Y2C3N6 [C2/m, monoclinic]
functional: DFT-r2SCAN
elastic modulus c44: 25.5 GPa
elastic modulus c55: 33.8 GPa
elastic modulus c66: 46.3 GPa
elastic modulus c15: 14.7 GPa
elastic modulus c25: 5.6 GPa
elastic modulus c35: 8.2 GPa

GaAuMg [P-62m, hexagonal]
functional: DFT-r2SCAN
bulk modulus: 87 GPa

β-Ga2O3 [C2/m], interstitial H next to interstitial O
functional: DFT-HSE06
μ_spin(q = +2): 1 Bohr magnetons
μ_spin(q = +1): 0 Bohr magnetons
μ_spin(q = -1): 0 Bohr magnetons

2H-AgGaO2 [P63/mmc], at 300 K
functional: DFT-r2SCAN
phonon frequency at which cumulative κ_lat reaches 50% of the total: 90 1/cm
phonon frequency at which cumulative κ_lat reaches 90% of the total: 223 1/cm